Computed values

Q: What does vdW-DF-cx give for As substituting for Zn in ilmenite-type ZnTiO<sub>3</sub> (R-3) (1 of 8 replaced) (remark: doubtful: it includes the strain energy of another functional's geometry)?
A: The ΔE<sub>sub</sub> is 3.66 eV.

Q: What does r2SCAN+rVV10 give for Ta substituting for Y in orthorhombic LaYO3 (Pnma) (1 in 8)?
A: The ΔE<sub>sub</sub> is 4.36 eV.

Task: estimate the WC result for Pb substituting for Pt in hexagonal Pt<sub>2</sub>B (P6<sub>3</sub>/mmc) (1 of 16 replaced) (remark: doubtful: it includes the strain energy of another functional's geometry).
Answer: ΔE<sub>sub</sub> 1.27 eV

Task: estimate the r2SCAN+rVV10 result for Ti substituting for Mo in tetragonal BaMoO<sub>4</sub> (1 of 4 replaced) (remark: doubtful: it includes the strain energy of another functional's geometry).
Answer: ΔE<sub>sub</sub> 2.57 eV

Task: estimate the DFT-PBEsol result for C substituting for O in pyrite-type PbO<sub>2</sub> (1 of 16 replaced).
Answer: ΔE<sub>sub</sub> 3.29 eV

Q: What does r2SCAN+D4 give for Ba substituting for Rb (7-fold site) in monoclinic Rb<sub>2</sub>LiAsO<sub>4</sub> (P2<sub>1</sub>) (1 of 8 replaced) (remark: doubtful: it includes the strain energy of another functional's geometry)?
A: The ΔE<sub>sub</sub> is -0.32 eV.

Task: estimate the rVV10 result for Br substituting for Se (site 7 of 10) in ZrSnPt3Se10 (P3m1) (1 in 30).
Answer: ΔE<sub>sub</sub> 0.15 eV